At the r2SCAN+rVV10 level, ordered Cs1.5Na1.5Bi in P3m1 shows an energy above the convex hull of 43 meV atom⁻¹, a cohesive energy of 1.83 eV atom⁻¹, a crystallographic density Dx of 4.17 g/cm^3 and a formation energy per atom including spin-orbit coupling of -0.475 eV atom⁻¹.
At the DFT (r2SCAN) level, Ti2PdSi2 in P4/mbm shows a density of electronic states at εF of 0.49 per eV per atom.
According to r2SCAN with HSE06's shift, amorphous 76.6ZnO·17SnO2·6.4Al2O3 (remark: a learned potential made the glass) has a refractive index (633 nm) of 1.983.
At the GW (G₀W₀@r2SCAN) level, CsCoC4O4 in I-4 shows a calculated width of the largest electronic gap close to EF of 6.405 eV and a calculated energy separation between the highest filled and lowest empty states of 6.405 eV.
At the DFT (r2SCAN) level, FeRhSb6 in C2/m shows a density of electronic states at εF of 0.048 per eV per atom.
According to r2SCAN+rVV10, SrCaZnSbAs in Cmc2_1 has a shear elastic modulus of 27.6 GPa, a modulus of elasticity of 69.1 GPa, a ν of 0.25, a crystallographic density Dx of 4.74 g/cm^3, an inverse volume compressibility of 45.3 GPa and a universal anisotropic index of 0.60.
At the r2SCAN+U+rVV10 level, TlCrCl3 in Pnma shows an electron DOS effective mass of 1.5 m₀, an effective density of states in the conduction band at 300 K of 4.6e+19 per cm³, an energy of the next same-spin conduction band above the lowest conduction band of 0.11 eV, a mh* of 4.8 m₀, a hole density-of-states effective mass of 9.0 m₀ and a valence-band effective DOS at 300 K of 6.7e+20 per cm³.
At the r2SCAN+rVV10 with HSE06 band edges level, a film of I-42d ZnSnSb2(101) on P4_2/mnm ZnF2(100) shows an Ev(film) - Ev(substrate) of 5.53 eV and an Ec(film) - Ec(substrate) of -0.257 eV.
According to DFT (r2SCAN), Sc3MgIn4 in I4/mmm has an electric field gradient Vzz at Mg of 0.76 ×10²¹ V/m², a quadrupole asymmetry parameter for magnesium of 0.00, a size of the Mg NMR quadrupolar coupling CQ of 3.67 MHz, a highest zero-field quadrupole resonance frequency of the Mg nuclei of 1.10 MHz, an electric field gradient Vzz at In of -12.5 ×10²¹ V/m² and a quadrupole asymmetry parameter for indium of 0.65.
According to PET-MAD-S 1.6 (machine-learned potential), Ag2CdI4 in P-42m has a wavenumber of the lowest-lying optical phonon at the Brillouin zone centre (negative if imaginary) of 25.62 cm^-1.
At the DFT (r2SCAN) level, ScTaB3 in Cmcm shows an average Bader charge of Sc of 1.57 e, an average Bader charge of Ta of 1.15 e and an average Bader charge of B of -0.91 e.
According to r2SCAN+U, Ca2FeNbO6 in P2_1/c has a formation energy per atom of -2.9 eV atom⁻¹.
According to hybrid DFT (HSE06), a Ti2Mn2CoIrSi2(100) slab in P-4m2 (TiMnIrSi-terminated, with TiMnCoSi beneath, from the bulk band edges) has a surface ionization potential of 4.6 eV.
According to r2SCAN+U, BiFeSbO6 in P312 (at 600 K) (remark: metallic, and in good metals electrons carry most of the heat; the lattice part leaves out scattering by electrons, so may be too high) has an a-axis lattice thermal conductivity of a single 100 nm grain of 2.3 W m-1 K-1, a grain-interior phonon thermal conductivity parallel to b at 100 nm grain size of 2.3 W m-1 K-1 and a c-axis lattice thermal conductivity of a single 100 nm grain of 1.9 W m-1 K-1.
At the r2SCAN+rVV10 level, RbNaZrCl6 in P-31c shows an electron band mass of 18.00 m₀.
At the r2SCAN+U level, Mn3Cr2Ge3O12 in Ia-3d shows an electric field gradient Vzz at O of 8.52 ×10²¹ V/m², a quadrupole asymmetry parameter for oxygen of 0.32, a size of the O NMR quadrupolar coupling CQ of 5.27 MHz and a highest zero-field quadrupole resonance frequency of the O nuclei of 1.55 MHz.
According to DFT (r2SCAN), LaRhPt4 in Cmmm has a density of electronic states at εF of 0.53 per eV per atom.
According to r2SCAN shifted to the HSE06 gap, K3LiAs2O7 in C222_1 has a direct absorption edge (α = 1 μm⁻¹) of 6.39 eV, a calculated absorption onset relative to the band gap of 0.61 eV, a direct absorption edge (α = 10 μm⁻¹) of 6.77 eV, an α_direct at λ = 589 nm of 0.00 per μm and a photovoltaic efficiency limit of a 0.5 μm film from direct optical transitions of 0.0 %.
According to SevenNet-l3i5 (machine-learned potential), CaRhZn5 in P4/mmm has a wavenumber of the lowest-lying optical phonon at the Brillouin zone centre (negative if imaginary) of -34.33 cm^-1.
At the DFT (r2SCAN) level, LaC2IO6 in C2/c shows an electric field gradient Vzz at I of 208 ×10²¹ V/m², a quadrupole asymmetry parameter for iodine of 0.00, a size of the I NMR quadrupolar coupling CQ of 3455 MHz and a highest zero-field quadrupole resonance frequency of the I nuclei of 1037 MHz.
At the r2SCAN+rVV10 level, C6H6Cl2FeN2S2 in C2/c shows a C11 of 37.4 GPa, a C12 of 6.7 GPa, a C13 of 22.0 GPa, a C22 of 37.2 GPa, a C23 of 9.5 GPa and a C33 of 26.5 GPa.
At the r2SCAN+rVV10 level, RbSrTaS4 in P21/m shows an energy separation between the two highest valence bands of 0.02 eV.
According to hybrid DFT (HSE06), KNaOsO4 in I-4 has a calculated band gap Eg of 2.6 eV.
At the DFT (r2SCAN) level, Co2Pd in I4/mmm shows a L* of 88, an a* coordinate in CIELAB color space of -1, a colour coordinate b* of 8 and a chroma in the CIE L*a*b* colour space of 8.